crystal & symmetry & method & result \\
\hline
SrCaAt$_4$ & P2/m & r2SCAN+rVV10 & unit cell volume 273.2 Å³; number of formula units Z 1; volume per atom 45.54 Å³ \\
B2 thallium(I) chloride & - & GGA-PBE & unit cell volume (2 atoms) 58.82 Å³ \\
BiAlTa2Se8 & P2 & PBE+D3(BJ) & unit cell volume (12 atoms) 286.0 Å³ \\
TaGa$_2$Ge$_2$ & P4$_2$/m & r²SCAN & unit cell volume 162.8 Å³; number of formula units Z 2 \\
B2 NbRu & Pm$\bar{3}$m & GGA-PBEsol & unit cell volume (2 atoms) 30.87 Å³ \\
Ti3AlB & Pm-3m & PET-OMAD-S (machine-learned potential) & unit cell volume 75.98 Å³; number of formula units Z 1; volume per atom 15.20 Å³ \\
Cr$_2$MnGe & Pmmn & r²SCAN & unit cell volume (Z = 4) 229.8 Å³ \\
LuSc$_2$Pt$_3$ & Cmmm & r²SCAN & unit cell volume (Z = 2) 220.8 Å³ \\
SnTeS4 & P2/m & r2SCAN+D3(BJ)-ATM & unit cell volume 144.7 Å³; number of formula units Z 1 \\
HfAs2 & Pnma & r²SCAN & unit cell volume (Z = 4) 224.9 Å³; volume per atom 18.74 Å³ \\
Rh$_4$In$_3$Al & P4/mmm & r²SCAN & unit cell volume (8 atoms) 125.2 Å³ \\
TaCo$_3$ & P6$_3$/mmc & r²SCAN & unit cell volume 284.2 Å³; number of formula units Z 6 \\